{"compound": "half-Heusler LiGaSi", "method": "HSEsol", "conventional cell volume (12 atoms) [Å³]": 197.4}
{"compound": "HgAlTeI", "space_group": "P3m1", "method": "SevenNet-0 (machine-learned potential)", "remark": "doubtful: it relaxed to a cell whose proportions differ from the given one's by over 8%", "unit cell volume (Z = 1) [Å³]": 181.8}
{"compound": "PbZn4S2Te3", "space_group": "Cm", "method": "GGA-PBEsol", "conventional cell volume [Å³]": 529.6, "number of atoms in the cell": 20}
{"compound": "Cs2Sr8Si3S5", "space_group": "No. 42", "method": "MACE-MPA-0 (machine-learned potential)", "unit cell volume [Å³]": 2333, "number of formula units Z": 4}
{"compound": "Sr2ZrNbO6", "space_group": "No. 12", "method": "HSE", "unit-cell volume [Å³]": 268.1, "number of formula units Z": 2}
{"compound": "LaCuAlSi2", "space_group": "No. 107", "method": "r²SCAN", "cell volume V [Å³]": 184.1, "number of formula units Z": 2, "volume per atom [Å³]": 18.41}
{"compound": "Al2PN", "space_group": "R3m", "method": "DFT-LDA", "volume of the conventional unit cell (hexagonal axes) [Å³]": 174.4, "number of atoms in the cell": 12, "volume per atom [Å³]": 14.53}
{"compound": "C14H20O6", "space_group": "No. 2", "method": "r2SCAN+rVV10", "cell volume (40 atoms) [Å³]": 351.6}
{"compound": "Zn3CdS3Se", "space_group": "No. 38", "method": "PBE+D3", "conventional cell volume [Å³]": 348.4, "number of formula units Z": 2}
{"compound": "LiLu2TaO6", "space_group": "No. 146", "method": "r2SCANh", "unit cell volume (hexagonal axes, Z = 3) [Å³]": 377.7}
{"compound": "YSc3Pt4Sb4", "space_group": "No. 215", "method": "DFT-LDA", "unit cell volume (12 atoms) [Å³]": 251.1, "volume per atom [Å³]": 20.92}
{"compound": "NiAgIr2", "space_group": "P4mm", "method": "GGA-PBE", "conventional cell volume (4 atoms) [Å³]": 57.64}
{"compound": "HfTa3CN3", "space_group": "Pm-3m", "method": "r²SCAN", "volume of the unit cell [Å³]": 87.68, "number of atoms in the cell": 8}
{"compound": "SrMgZnF6", "space_group": "P312", "method": "PET-MAD-S 1.6+D3(BJ) (machine-learned potential)", "cell volume V (9 atoms) [Å³]": 123.8, "volume per atom [Å³]": 13.76}
{"compound": "sodium triselenide", "space_group": "No. 36", "method": "PET-OMat-S+D3(BJ) (machine-learned potential)", "unit-cell volume (20 atoms) [Å³]": 467.5, "volume per atom [Å³]": 23.37}
{"compound": "Cd4SeTe3", "space_group": "No. 25", "method": "PET-MAD-S 1.6+D3(BJ) (machine-learned potential)", "volume of the conventional unit cell [Å³]": 263.5, "number of formula units Z": 1}
{"compound": "Li2BaNb2O7", "space_group": "No. 139", "method": "WC", "cell volume (Z = 2) [Å³]": 288.3}
{"compound": "MgHf2N", "space_group": "No. 12", "method": "GGA-PBEsol", "unit-cell volume (8 atoms) [Å³]": 135.1, "volume per atom [Å³]": 16.88}
{"compound": "Ir6SnGe", "space_group": "P4/nbm", "method": "SevenNet-l3i5 (machine-learned potential)", "volume of the unit cell [Å³]": 244.3, "number of formula units Z": 2}
{"compound": "InGa5Sc2N8", "space_group": "No. 111", "method": "GGA-PBEsol", "unit cell volume (16 atoms) [Å³]": 200.5, "volume per atom [Å³]": 12.53}
{"compound": "TiCo5", "space_group": "Cmmm", "method": "MEAM (force field)", "remark": "doubtful: it relaxed to a cell whose proportions differ from the given one's by over 8%", "conventional cell volume [Å³]": 137.5, "number of atoms in the cell": 12}
{"compound": "RbGaAsH", "space_group": "P3m1", "method": "r²SCAN", "unit cell volume (4 atoms) [Å³]": 91.14, "volume per atom [Å³]": 22.79}
{"compound": "Ru2Rh4InGa5", "space_group": "I4/mmm", "method": "r²SCAN", "unit cell volume (24 atoms) [Å³]": 335.8, "volume per atom [Å³]": 13.99}
{"compound": "NaLiAu2Te2", "space_group": "No. 164", "method": "GGA-PBE", "unit cell volume [Å³]": 154.3, "number of formula units Z": 1}
{"compound": "TaV", "space_group": "No. 65", "method": "GGA-PBEsol", "unit cell volume [Å³]": 61.85, "number of atoms in the cell": 4, "volume per atom [Å³]": 15.46}
{"compound": "titanium dioxide", "space_group": "No. 62", "method": "Buckingham (force field)", "unit cell volume (Z = 4) [Å³]": 205.3}
{"compound": "Mn2Rh5Cu", "space_group": "I4/mmm", "method": "PET-OMat-S (machine-learned potential)", "remark": "not the ground state", "conventional cell volume [Å³]": 217.3, "number of atoms in the cell": 16}
{"compound": "TiRuCN", "space_group": "No. 156", "method": "GGA-PBEsol", "unit cell volume [Å³]": 44.71, "number of formula units Z": 1, "volume per atom [Å³]": 11.18}
{"compound": "cubic potassium manganese fluoride", "method": "r²SCAN", "conventional cell volume (5 atoms) [Å³]": 72.80, "volume per atom [Å³]": 14.56}
{"compound": "Pt3Se4S4", "space_group": "R3", "method": "MACE-MPA-0 (machine-learned potential)", "conventional cell volume (hexagonal axes) [Å³]": 651.5, "number of formula units Z": 3}
{"compound": "Y2BiO2", "space_group": "No. 139", "method": "GGA-PBEsol", "volume of the unit cell [Å³]": 196.3, "number of formula units Z": 2, "volume per atom [Å³]": 19.63}
{"compound": "La2RuAlO6", "space_group": "No. 123", "method": "MACE-MPA-0 (machine-learned potential)", "conventional cell volume (10 atoms) [Å³]": 118.9, "volume per atom [Å³]": 11.89}